According to r²SCAN+rVV10, Ba2LaInS5 (Cmc21, No. 36) (at 300 K) has a lattice thermal conductivity of 1.4 W/(m K), an isotopically pure lattice thermal conductivity of 1.4 W/(m K), a lattice thermal conductivity in 100 nm grains of 1.1 W/(m K), a lattice thermal diffusivity of 0.96 mm²/s, an isochoric heat capacity of 1.41 MJ/(m³ K) and a heat capacity weighted anharmonic linewidth percent of frequency of 2.9.
At the r²SCAN level, Pb2InNpO8 (Cmmm, No. 65) shows a formation energy of -1.80 eV per atom.
According to r²SCAN + spin-orbit coupling, Zr3Pd4Bi2Sb2 (I-42m, No. 121) (remark: The undoped crystal's own electrons and holes change the coefficient by 10 μV/K or more up to 10¹⁸ per cm³ at 600 K and up to 10¹⁹ at 900 K, and the second set's often at heavier doping and lower temperature too. Those values, of which some even have their sign reversed, hang on the gap, and on giving electrons and holes the same relaxation time. HSE06 gives these bands a gap of 0.78 eV) has a undoped conductivity over relaxation time (600 K) of 0.012 ×10¹⁸ per Ω m s and a undoped conductivity over relaxation time (900 K) of 0.22 ×10¹⁸ per Ω m s.
At the r²SCAN level, GdBiO4 (P21/c, No. 14) shows a net magnetic moment of 0.00 μB per atom.
According to r²SCAN, Hf2WMn3 (R-3m, No. 166) has a mean Bader charge (Hf) of 1.34 e, a mean Bader charge (W) of -1.04 e and a mean Bader charge (Mn) of -0.55 e.
According to r²SCAN, SnOF2 (P21, No. 4) has an electrons per atom (filled shells, Sn 5s) of 0.6, a band centre from the valence band top (filled shells, Sn 5s) of -6.81 eV, an electrons per atom (filled shells, Sn 5p) of 0.8, a band centre from the valence band top (filled shells, Sn 5p) of -4.21 eV, an electrons per atom (filled shells, O 2p) of 5.0 and a band centre from the valence band top (filled shells, O 2p) of -1.64 eV.
At the r²SCAN level, FeGe4P4 (P1, No. 1) shows a mean electron effective mass of 0.47 electron masses.
According to r²SCAN, the (001) surface of RbCuO (I4/mmm) (ending in RbCuO over RbCuO) has a surface energy of 0.31 J/m².
At the r²SCAN with HSE06 band edges level, Mg on La's site in LaAsO4 (I41/a) shows a unpaired electrons (charge +1) of 0.00, a unpaired electrons (charge 0) of 1 and a unpaired electrons (charge -1) of 0.00.
At the HSE level, a neutral Si-on-Co antisite (5-fold site) in Zr2Co3Si5 (C2/c) (40-atom cell, from the pure elements) (remark: doubtful: it includes the strain energy of another functional's geometry) shows a formation energy of 2.74 eV.
At the r²SCAN level, a (11-22) slab of C40 tantalum disilicide shows a surface energy of 2.29 J/m².
At the PBEsol+DMFT level, V4MoAl (P4/mmm, No. 123) shows a largest lasting moment of a d shell in the paramagnet of 0.273 μB, a largest instantaneous moment of a d shell of 1.951 μB and a mass enhancement of the quasiparticles of 1.267.
At the HSE level, the B 1s core level of Zn4B6O12S (I-43m) shows a binding energy from the valence band top of 188.82 eV.
According to r²SCAN+U, Ag3CrF8 (C222) has a log moment slope with log volume of 0.38 and a hydrostatic bulk modulus of 28.4 GPa.
According to r²SCAN+rVV10 with HSE06 band edges, interstitial Ti in zinc-blende indium phosphide (remark: further charges may be stable) has a transition level above valence band (+3/+2) of 0.51 eV, a transition level below conduction band (+3/+2) of 0.91 eV, a transition level above valence band (+2/+1) of 1.19 eV and a transition level below conduction band (+2/+1) of 0.23 eV.
According to HSE06 + spin-orbit coupling, Ba2HfS4 (I4/mmm, No. 139) has a undoped conductivity over relaxation time (900 K) of 0.00077 ×10¹⁸ per Ω m s.